compound & symmetry & case & method & computed lowest direct band-gap energy E_dir [eV] \\
\hline
carbon dioxide (CO2) & Pbcn, orthorhombic & biaxially strained by -2.25% in the (100) plane & r2SCAN0 & 9.499 \\